{"compound": "Rb3ReH8", "space_group": "I-42m", "method": "DFT-r2SCAN", "energy offset between the first and second valence bands [eV]": 2.68}
{"compound": "CsNaAl2Cl8 (cesium sodium aluminum chloride)", "space_group": "R-3", "method": "r2SCAN+rVV10", "energy offset between the first and second valence bands [eV]": 0.00}
{"compound": "K2NdErSe4 (potassium neodymium erbium selenide)", "space_group": "P2/m", "method": "r2SCAN+rVV10", "energy offset between the first and second valence bands [eV]": 0.00}
{"compound": "Na5GaGe2", "space_group": "P21/m", "method": "DFT-r2SCAN", "energy offset between the first and second valence bands [eV]": 0.00}